Calculated properties

Be2HgSrF8 [C2/m] by r2SCAN with spin–orbit coupling => valence spin splitting 0.00 meV, valence spin splitting coefficient α 0.00 eV Å, conduction spin splitting 0.00 meV, conduction spin splitting coefficient α 0.00 eV Å
FrLi3Cl4 [Cmcm] by r2SCAN with spin–orbit coupling => valence spin splitting 0.00 meV, valence spin splitting coefficient α 0.00 eV Å, conduction spin splitting 0.00 meV, conduction spin splitting coefficient α 0.00 eV Å
Be2TlRbF8 [C2/m] by r2SCAN with spin–orbit coupling => valence spin splitting 0.00 meV, valence spin splitting coefficient α 0.00 eV Å, conduction spin splitting 0.00 meV, conduction spin splitting coefficient α 0.00 eV Å
Ag2BaTe2 [P-1] by r2SCAN with spin–orbit coupling => valence spin splitting 0.00 meV, valence spin splitting coefficient α 0.00 eV Å, conduction spin splitting 0.00 meV, conduction spin splitting coefficient α 0.00 eV Å
AuInS2 [R-3m] by r2SCAN with spin–orbit coupling => valence spin splitting 0.00 meV, valence spin splitting coefficient α 0.00 eV Å, conduction spin splitting 0.00 meV, conduction spin splitting coefficient α 0.00 eV Å
IrMgNaH4 [P21/m] by r2SCAN with spin–orbit coupling => valence spin splitting 0.00 meV, valence spin splitting coefficient α 0.00 eV Å, conduction spin splitting 0.00 meV, conduction spin splitting coefficient α 0.00 eV Å
TeO2 [Pnma] by r2SCAN with spin–orbit coupling => valence spin splitting 0.00 meV, valence spin splitting coefficient α 0.00 eV Å, conduction spin splitting 0.00 meV, conduction spin splitting coefficient α 0.00 eV Å
C5H5CoN2S2 [P21/c] by r2SCAN with spin–orbit coupling => valence spin splitting 0.00 meV, valence spin splitting coefficient α 0.00 eV Å, conduction spin splitting 0.00 meV, conduction spin splitting coefficient α 0.00 eV Å
Sr3Te2S [I4/mmm] by r2SCAN with spin–orbit coupling => valence spin splitting 0.00 meV, valence spin splitting coefficient α 0.00 eV Å, conduction spin splitting 0.00 meV, conduction spin splitting coefficient α 0.00 eV Å
IrSF [P3m1] by r2SCAN with spin–orbit coupling => valence spin splitting 130 meV, valence spin splitting coefficient α 0.51 eV Å, conduction spin splitting 440 meV
HgZnCr2O8 [P-3m1] by r2SCAN with spin–orbit coupling => valence spin splitting 0.00 meV, valence spin splitting coefficient α 0.00 eV Å, conduction spin splitting 0.00 meV, conduction spin splitting coefficient α 0.00 eV Å
LiBC2O4F2·2H2O [P21/c] by r2SCAN with spin–orbit coupling => valence spin splitting 0.00 meV, valence spin splitting coefficient α 0.00 eV Å, conduction spin splitting 0.00 meV, conduction spin splitting coefficient α 0.00 eV Å
C16H13Br4N [P-1] by r2SCAN with spin–orbit coupling => valence spin splitting 0.00 meV, valence spin splitting coefficient α 0.00 eV Å, conduction spin splitting 0.00 meV, conduction spin splitting coefficient α 0.00 eV Å
C16H16 [P-4n2] by r2SCAN with spin–orbit coupling => valence spin splitting 0.00 meV, conduction spin splitting 0.00 meV
V8Tl2O21 [C2/m] by r2SCAN with spin–orbit coupling => valence spin splitting 0.00 meV, valence spin splitting coefficient α 0.00 eV Å, conduction spin splitting 0.00 meV, conduction spin splitting coefficient α 0.00 eV Å
PtC6N4H12Cl2 [P-1] by r2SCAN with spin–orbit coupling => valence spin splitting 0.00 meV, valence spin splitting coefficient α 0.00 eV Å, conduction spin splitting 0.00 meV, conduction spin splitting coefficient α 0.00 eV Å
KSbP2Se6 [P21] by r2SCAN with spin–orbit coupling => valence spin splitting 35 meV, valence spin splitting coefficient α 0.30 eV Å, conduction spin splitting 84 meV
C10H5FO3 [P-1] by r2SCAN with spin–orbit coupling => valence spin splitting 0.00 meV, valence spin splitting coefficient α 0.00 eV Å, conduction spin splitting 0.00 meV, conduction spin splitting coefficient α 0.00 eV Å
C10H10Li2O8S2 [P21/c] by r2SCAN with spin–orbit coupling => valence spin splitting 0.00 meV, valence spin splitting coefficient α 0.00 eV Å, conduction spin splitting 0.00 meV, conduction spin splitting coefficient α 0.00 eV Å
lithium peroxide [C2/m] by r2SCAN with spin–orbit coupling => valence spin splitting 0.00 meV, valence spin splitting coefficient α 0.00 eV Å, conduction spin splitting 0.00 meV, conduction spin splitting coefficient α 0.00 eV Å
C36H42O2 [P-1] by r2SCAN with spin–orbit coupling => valence spin splitting 0.00 meV, valence spin splitting coefficient α 0.00 eV Å, conduction spin splitting 0.00 meV, conduction spin splitting coefficient α 0.00 eV Å
MgCa2O3 [Immm] by r2SCAN with spin–orbit coupling => valence spin splitting 0.00 meV, valence spin splitting coefficient α 0.00 eV Å, conduction spin splitting 0.00 meV, conduction spin splitting coefficient α 0.00 eV Å
C20H15NO [P-1] by r2SCAN with spin–orbit coupling => valence spin splitting 0.00 meV, valence spin splitting coefficient α 0.00 eV Å, conduction spin splitting 0.00 meV, conduction spin splitting coefficient α 0.00 eV Å
BaGeSiS4 [P21/m] by r2SCAN with spin–orbit coupling => valence spin splitting 0.00 meV, valence spin splitting coefficient α 0.00 eV Å, conduction spin splitting 0.00 meV, conduction spin splitting coefficient α 0.00 eV Å